DFT results

HSEsol run on Li2InGaS4 (I-4) finished: calculated VBM–CBM gap = 3.68 eV
r2SCAN run on antifluorite magnesium silicide, +0.5% equibiaxial strain in (110) finished: calculated VBM–CBM gap = 0.42 eV; vs observed: unstrained Mg2Si (antifluorite, Fm-3m): band gap 0.78 eV (indirect, extrapolated to 0 K, electrical measurements)
PBEsol run on Cs4CdPb3Br12 (Im-3m, cubic) finished: calculated VBM–CBM gap = 1.40 eV
r2SCAN run on RbCr2MoO8 (P3m1, trigonal) finished: calculated VBM–CBM gap = 1.71 eV
HSE06 run on Bi2TeI (R-3m, rhombohedral) finished: calculated VBM–CBM gap = 0.25 eV
r2SCAN+U run on nickel chromite (NiCr2O4) (Imma, orthorhombic) finished: calculated VBM–CBM gap = 2.33 eV; vs observed: NiCr2O4 (spinel, Fd-3m): optical gap 1.8 eV (ceramic, 298 K, UV-Vis absorption)
r2SCAN run on LaPdIn2 (Cmcm) finished: calculated VBM–CBM gap = 0.00 eV
r2SCAN run on ScMgP8 (P-1, triclinic) finished: calculated VBM–CBM gap = 0.00 eV
DD-r2SCANH with spin-orbit coupling run on Mg4ReN5 (I4) finished: calculated VBM–CBM gap = 2.21 eV
DD-r2SCANH with spin-orbit coupling run on TlCl (I41/amd) finished: calculated VBM–CBM gap = 3.50 eV; vs observed: TlCl (CsCl structure, Pm-3m): band gap 3.25 eV (4.2 K, indirect, X6+ to R6-)
r2SCAN run on D03 V3Al finished: calculated VBM–CBM gap = 0.40 eV; vs observed: V3Al (A15, Pm-3n): band gap 0 eV (a metal, no gap)
r2SCAN+rVV10 run on NaCl-type tin arsenide finished: calculated VBM–CBM gap = 0.00 eV